Computed values

| crystal | system | functional | thickness d from the bottommost to the topmost atom [angstrom] | minimum distance from H to its nearest neighbors [angstrom] | distance from H to its farthest first-shell neighbor [angstrom] |
|---|---|---|---|---|---|
| CaH$_4$ZnO$_4$ | two-dimensional structure, under an in-plane biaxial strain of +0.5% | PBE | 4.107 | 0.968 | 0.970 |